Compound & Symmetry & Functional & Result \\
\hline
Cs$_{3}$Ag$_{2}$I$_{2}$Br$_{3}$ & I4/mmm & r2SCAN+rVV10 & energy above hull 68 meV/atom; cohesive energy 2.88 eV/atom; density 4.33 g/cm³; formation energy with spin-orbit coupling -1.268 eV/atom \\
SrRuVO$_{6}$ & P3 & r²SCAN & energy above hull 63 meV/atom; cohesive energy 5.50 eV/atom; density 4.64 g/cm³ \\
BiIn$_{3}$S$_{4}$ & Cc & r2SCAN+rVV10 & energy above hull 118 meV/atom; cohesive energy 3.39 eV/atom; density 5.57 g/cm³; formation energy with spin-orbit coupling -0.532 eV/atom \\
NaBa$_{4}$B$_{10}$O$_{18}$BrF$_{2}$ & P2$_{1}$/c & r²SCAN & energy above hull 0.0 meV/atom; cohesive energy 6.39 eV/atom; density 4.04 g/cm³ \\